DFT results

Cd2Hg3Se5 (R3m); HSE06; unit cell volume (hexagonal axes, 30 atoms) 878.0 Å³
InAlPSb (R3m); SG4; unit cell volume (hexagonal axes) 648.1 Å³; number of formula units Z 6; volume per atom 27.01 Å³
strontium lithium gold phosphide (Sr2LiAuP2) (Pmm2); HSE06; cell volume (Z = 2) 274.1 Å³
Pb6GeSn5 (P3m1); PBEsol; conventional cell volume 442.0 Å³; number of formula units Z 1; volume per atom 36.84 Å³
β-Ga2O3 (C2/m); MACE-MPA-0 (machine-learned potential); conventional cell volume (Z = 4) 218.6 Å³; volume per atom 10.93 Å³
gallium aluminum phosphide (GaAlP2) (P3m1); PET-OMAD-S (machine-learned potential); cell volume V 81.21 Å³; number of formula units Z 1
RbCuFCl2 (I4/mcm); r2SCAN; unit cell volume 431.0 Å³; number of formula units Z 4
α-Cd3P2; optB86b-vdW; cell volume V 950.8 Å³; number of atoms in the cell 40; volume per atom 23.77 Å³
Zr-Ga-Al compound ZrGaAl2 (P4/mmm); MACE-MPA-0 (machine-learned potential); volume of the unit cell 67.92 Å³; number of atoms in the cell 4; volume per atom 16.98 Å³
Y5Mg9Ga4 (Amm2); r2SCAN; cell volume (Z = 2) 843.1 Å³
hafnium gallium carbide (Hf2GaC) (P6_3/mmc); r2SCAN; cell volume V 129.7 Å³; number of atoms in the cell 8
YNbN2 (R-3m); BLYP; conventional cell volume (hexagonal axes) 153.6 Å³; number of formula units Z 3
Cu6AlGa (P-6m2); PET-MAD-S 1.6 (machine-learned potential); unit cell volume 96.67 Å³; number of atoms in the cell 8
magnesium titanium osmium oxide (Mg16Ti15OsO48) (R3); r2SCAN; unit cell volume (hexagonal axes, Z = 3) 2450 Å³
Y-Cu-Al compound Y2Cu16Al (R3m); r2SCAN; volume of the conventional unit cell (hexagonal axes) 772.4 Å³; number of atoms in the cell 57
strontium chromium sulfide (Sr3Cr2S8) (R-3m); PBEsol; volume of the unit cell (hexagonal axes) 878.7 Å³; number of atoms in the cell 39
CuSiSbS (R3m); r2SCAN; cell volume V (hexagonal axes, Z = 3) 262.1 Å³; volume per atom 21.84 Å³
MnSeI (C2/m); r²SCAN+rVV10; unit cell volume (Z = 4) 325.9 Å³
Ba-Cu-In compound BaCuIn (P-6m2); r²SCAN+rVV10; unit cell volume 88.38 Å³; number of formula units Z 1
layered LiCoO2 (R-3m); PBE; cell volume V (hexagonal axes) 99.70 Å³; number of atoms in the cell 12; volume per atom 8.309 Å³
HfVS3Te (P3m1); vdW-DF-C09; unit-cell volume 128.6 Å³; number of formula units Z 1; volume per atom 21.43 Å³
magnesium cadmium selenide (Mg2Cd3Se5) (I-4m2); r²SCAN+rVV10; conventional cell volume 548.3 Å³; number of atoms in the cell 20
Cs2PbGeO4 (C2); SevenNet-0+D3(BJ) (machine-learned potential); volume of the unit cell (Z = 2) 383.5 Å³
KSbF6 (R-3); r2SCAN; unit cell volume (hexagonal axes) 357.4 Å³; number of atoms in the cell 24